H₃AlS₃ (space group P2₁2₁2₁) | DFT (PBE) | unit cell volume (28 atoms): 405.3 Å³
Ta₂RuPtSn₂ (space group P-4m2) | DFT (PBE) | unit cell volume (Z = 1): 121.4 Å³ | volume per atom: 20.23 Å³
Y₄Co₃Cu (space group Pmm2) | r2SCAN meta-GGA | unit cell volume: 168.5 Å³ | number of formula units Z: 1 | volume per atom: 21.06 Å³
CoZnOTe (space group R3m) | SevenNet-l3i5 (machine-learned potential) | unit cell volume (hexagonal axes, Z = 3): 194.6 Å³
NbPt₃S₆Se₂ (space group P2/m) | PBE+D3(BJ) | unit cell volume: 224.5 Å³ | number of formula units Z: 1
rock-salt LaSe (space group Fm-3m) | DFT (PBE) | unit cell volume: 227.7 Å³ | number of formula units Z: 4
WMoTe4 (space group R3m) | DFT-LDA | unit cell volume (hexagonal axes, 18 atoms): 438.0 Å³ | volume per atom: 24.33 Å³
PdAuSb₂ (space group P-3m1) | r2SCAN meta-GGA | unit cell volume: 88.95 Å³ | number of formula units Z: 1